With r2SCAN+rVV10, we obtain for orthorhombic RhTaTe4 [Pmn2_1, no. 31] an avg. Bader vol. (Rh) of 17.1 Å^3, an avg. Bader vol. (Ta) of 15.1 Å^3 and an avg. Bader vol. (Te) of 31.8 Å^3. With r2SCAN meta-GGA, we obtain for orthorhombic Hf3GeN [Cmcm, no. 63] a net spin moment of 0.0 μ_B/atom. With r2SCAN meta-GGA, we obtain for the (100) surface plane of tetragonal ZnMgSr4 [P4/mmm, no. 123] (Sr2Mg termination above Sr2Zn and, on the other side, Sr2Zn termination above Sr2Mg) a mean surface energy γ of 0.60 J/m^2 and a mean direction-averaged surface stress (tensile positive) of 0.2 N/m. Calculations on monoclinic NiCoZr2 [P2_1/m, no. 11] with r2SCAN meta-GGA yield a Zr 4d PDOS at E_F (states/eV/Zr atom) of 0.95, a Co 3d PDOS at E_F (states/eV/Co atom) of 0.53 and a Ni 3d PDOS at E_F (states/eV/Ni atom) of 0.37. With r2SCAN meta-GGA, we obtain for Ca3IrIn [Fmmm] an unscreened plasma frequency of 3.78 eV, a root-mean-square Fermi velocity of 5.14 ×10⁵ m/s, a bulk resistivity × electron mean free path of 19.1 ×10⁻¹⁶ Ω m², a smallest intraband plasma frequency of 2.89 eV, a largest principal plasma frequency of 5.08 eV and a ρ × λ (best axis) of 12.0 ×10⁻¹⁶ Ω m². Calculations on tetragonal CdKAs [P4/nmm, no. 129] with r2SCAN+rVV10 yield a K 3p orbital occupancy per atom of 6.0, an occupied K 3p band centre relative to the VBM of -14.74 eV, a Cd 4d orbital occupancy per atom of 10, an occupied Cd 4d band centre relative to the VBM of -8.79 eV, an As 4s orbital occupancy per atom of 1.8 and an occupied As 4s band centre relative to the VBM of -10.25 eV. Calculations on CoPd2Te2 [Ibam] (double counting: fixed, bands: pbesol, kelvin: 600) with PBEsol+DMFT at 600 K with a fixed double counting, paramagnetic yield a calculated paramagnetic-phase band gap from dynamical mean-field theory of 0.0 eV, a DMFT mass enhancement 1/Z of 1.20, a DMFT Sommerfeld coefficient per mole of formula units of 5.7 mJ/(mol K²), a largest dynamically screened local magnetic moment along a single axis in the paramagnetic phase (DMFT) of 0.20 μ_B and a highest DMFT-calculated instantaneous local moment along the quantization axis of 1.41 μ_B. Calculations on cubic UKCsBr6 [F-43m, no. 216] with PBEsol+SOC (remark: doubtful) yield a DOS within ~0.2 eV of E_F of 0.705 states/eV per atom.